Simulation summary

Formula	Space group	Case	Method	Remark	Result
Sn3TeSe8	R-3m	Se vacancy, 18h site at (0.16, 0.84, 0.08), under the most favorable growth conditions for the defect	r²SCAN+rVV10 with HSE06 band edges	further charges may be stable	E_form at the VBM (q = +2) 0.67 eV; E_form at the VBM (q = +1) 0.93 eV; E_form at the VBM (q = 0) 1.22 eV
AgHg2AlS4	I-42m	Al-on-Hg antisite defect, in the growth limit that most favours this defect	r²SCAN with HSE06 band edges	-	E_form at the VBM (q = +1) -1.07 eV; E_form at the VBM (q = 0) 0.49 eV